Calculated properties

Task: estimate the r2SCAN with HSE06 band edges result for a native O interstitial (O_i) in At4GeO12 [No. 2] (in equilibrium with the host's decomposition products).
Answer: formation energy with Fermi level in mid gap 1.67 eV

Q: What does r2SCAN+rVV10 with HSE06 band edges give for a S antisite on the Sb site (S_Sb) in S3SbY [No. 11] (optimal growth conditions for forming the defect)?
A: The formation energy with Fermi level in mid gap is 1.07 eV.

Q: What does r2SCAN with HSE06 band edges give for Fe replacing Zn (Fe_Zn) in NaPZn [No. 129] (optimal growth conditions for forming the defect)?
A: The formation energy with Fermi level in mid gap is 0.64 eV.

Q: What does r2SCAN with HSE06 band edges give for a vacancy on the O sublattice (V_O) in Bi2O9W2 [No. 60] (8d site (0.25, 0.01, 0.41), growth conditions most favorable to the defect)?
A: The formation energy with Fermi level in mid gap is -0.53 eV.

Task: estimate the r2SCAN with HSE06 band edges result for N replacing S (N_S) in Ag2BeGeS4 [No. 82] (optimal growth conditions for forming the defect).
Answer: formation energy with Fermi level in mid gap 2.21 eV

Q: What does r2SCAN with HSE06 band edges give for F replacing O (F_O) in Au2BaO8Sr4 [No. 139] (optimal growth conditions for forming the defect)?
A: The formation energy with Fermi level in mid gap is 1.36 eV.

Q: What does r2SCAN with HSE06 band edges give for the H interstitial (H_i) in S2SeZn3 [No. 9] (optimal growth conditions for forming the defect)?
A: The formation energy with Fermi level in mid gap is 2.10 eV.

Q: What does r2SCAN+rVV10 with HSE06 band edges give for Er replacing Cd (Er_Cd) in AsCdCsSe3 [No. 14] (optimal growth conditions for forming the defect)?
A: The formation energy with Fermi level in mid gap is 1.20 eV.